Computed values

Task: estimate the PBEsol+DMFT result for ZrTiSe4 (P2/m).
Answer: electronic specific-heat coefficient γ 0.726 mJ/(mol K²)

Q: What does a learned potential, harmonic, at constant volume, without any electrons' part, on a structure that the potential relaxed and DFT didn't give for LiBaAl3N4 (P42/m)?
A: The harmonic heat capacity at 298 K by a learned potential is 154.8 J/(mol K).

Task: estimate the r2SCAN result for Ti3P-type Ta₃Si.
Answer: CV,m at 50 K 27.6 J/(mol K), CV,m at 100 K 58.8 J/(mol K), CV,m at 200 K 82.4 J/(mol K), CV,m at 298 K 90.8 J/(mol K), CV,m at 600 K 97.2 J/(mol K) and CV,m at 1000 K 98.8 J/(mol K)

Q: What does r2SCAN, harmonic give for Y₃AlO₆ (#36)?
A: The vibrational contribution to the entropy at 298 K using the r²SCAN functional is 181 J/(mol K), the largest vibrational wavenumber at the Brillouin-zone centre (r2SCAN, LO shift omitted) is 757 cm-1, the r2SCAN imaginary soft-mode frequency (most negative value, 0 if none) is 0 cm-1, the lowest zone-centre optical mode frequency calculated with r2SCAN (negative if imaginary) is 100 cm-1, the mode-averaged phonon frequency ω_avg from the r2SCAN meta-GGA is 366 cm-1 and the r2SCAN zero-point vibrational energy is 68.0 meV/atom.

Q: What does r2SCAN give for Sr₂Ni₂Ir (#71)?
A: The ΔE_hull is 46 meV/atom, the atomisation energy per atom is 4.13 eV per atom, the N(EF) is 0.57 per eV per atom, the unrenormalized Sommerfeld coefficient γ0 is 6.70 mJ/(mol K²), the density is 7.71 g/cm^3 and the formation energy per atom including spin-orbit coupling is -0.121 eV per atom.

Task: estimate the PBEsol+DMFT result for ZrNbRu (#107).
Answer: electronic specific-heat coefficient γ 3.111 mJ/(mol K²)

Q: What does r2SCAN+rVV10, harmonic give for In₆WO₁₂ (#148)?
A: The ω_upper/ω_lower of the lowest phonon gap (r2SCAN, 1 if none) is 1.15, the r2SCAN zero-point vibrational energy is 63.0 meV/atom and the vibrational contribution to the entropy at 298 K using the r²SCAN functional is 401 J/(mol K).

Q: What does PBEsol+DMFT give for Sc₂ZrPd (#123)?
A: The electronic specific-heat coefficient γ is 12.416 mJ/(mol K²).